Simulation summary

[r²SCAN] B1 HfC: bulk modulus = 246 GPa [experiment: bulk modulus 241 GPa (298 K)]
[r2SCAN+SOC] GeAsTe3 (space group P-31m), electrons (remark: The undoped crystal's own electrons and holes change the coefficient by 10 μV/K or more up to 10¹⁸ per cm³ at 600 K and up to 10¹⁹ at 900 K, and the second set's often at heavier doping and lower temperature too. Those values hang on the gap, and on giving electrons and holes the same relaxation time. r2SCAN usually makes a gap too narrow. HSE06 gives these bands a gap of 0.53 eV): highest power factor over relaxation time (with a coefficient of at least 100 microvolt per K, 300 K) = 4.4 ×10¹⁰ W/(m K² s), highest power factor over relaxation time (with a coefficient of at least 100 microvolt per K, 600 K) = 25 ×10¹⁰ W/(m K² s)
[r²SCAN] ordered Cs0.25Na1.75S5(011) slab (space group Pm): surface energy = 0.16 J/m²
[PET-MAD-S 1.6 (machine-learned potential)] Zn3Sn3S4Se2 (space group C2/m) (remark: without LO-TO splitting): highest zone-center phonon frequency = 261 cm⁻¹
[r²SCAN] lanthanum titanium nitride (LaTi4N6) (space group Cmcm): volume = 11.0 Å³ per atom
[r2SCAN+rVV10] PdAuTe4 (space group C2/m): electrons per atom (filled shells, Te 5p) = 4.1, band centre from the Fermi level (filled shells, Te 5p) = -3.51 eV
[HISS] ordered Ba1.5Ca0.5Ti2O5 (space group I4/mmm): net magnetic moment = 0.00 μB per atom
[HSE06] Cs3AuO (space group Pm-3m): calculated band gap = 0.79 eV
[PET-OMAD-S+D3(BJ) (machine-learned potential)] In5PAs4 (space group I-4m2): volume = 26.8 Å³ per atom
[r2SCAN+rVV10] intermetallic SrAu2Bi4 (space group Cmmm): nearest neighbours (Au–Au) = 2.66 Å, nearest neighbours (Au–Bi) = 2.93 Å, nearest neighbours (Sr–Au) = 3.53 Å
[GGA-PBEsol] BaZn2Sb (space group P4mm): resistivity times mean free path, ρλ (in the basal plane) = 27.50 10⁻¹⁶ Ω m², resistivity times mean free path, ρλ (along c) = 17.62 10⁻¹⁶ Ω m²
[r²SCAN] TaV4W (space group F-43m), (100) surface, ending in half a plane of Ta over 2 V: surface energy = 3.34 J/m²